Computed values

We ran r2SCAN on SrMnCoP2 [I-4m2] and found that its unit-cell volume is 177.3 Å³ and its number of formula units Z is 2.

When monoclinic lanthanum tantalate is calculated with r2SCAN, the cell volume V (24 atoms) is 327.8 Å³.

We ran r2SCAN on CsTiF4 [P4/nmm, No. 129] and found that its unit cell volume (Z = 4) is 411.6 Å³.

When ordered PbS0.5Se0.5 [R-3m, No. 166] is calculated with PBEsol, the volume of the unit cell (hexagonal axes, 12 atoms) is 324.3 Å³.

When Rb2PaPu2Se6 [C2/m, No. 12] is calculated with r2SCAN+rVV10, the unit cell volume (22 atoms) is 752.6 Å³.

We ran SCAN on K2Be2AsSb [P-6m2] and found that its unit cell volume is 150.8 Å³ and its number of formula units Z is 1.

We ran r2SCAN+rVV10 on K3Cu2Br7 [I4/mmm, No. 139] and found that its volume of the unit cell is 669.4 Å³, its number of atoms in the cell is 24 and its volume per atom is 27.89 Å³.

When BaScSb [P4/nmm, No. 129] is calculated with r2SCAN, the unit-cell volume (Z = 2) is 199.6 Å³.

We ran PBEsol on KLaSn2Te6 [P4/mmm, No. 123] and found that its unit cell volume is 362.6 Å³ and its number of atoms in the cell is 10.

When SrCuF4 [I4/mcm, No. 140] is calculated with r2SCAN+U, the unit cell volume (24 atoms) is 338.9 Å³.

We ran r2SCAN on MnCoP2 [Pmn2_1, No. 31] and found that its cell volume V is 93.28 Å³, its number of formula units Z is 2 and its volume per atom is 11.66 Å³.

When Si3P4 [Fd-3m] is calculated with MS2, the unit-cell volume (56 atoms) is 937.3 Å³.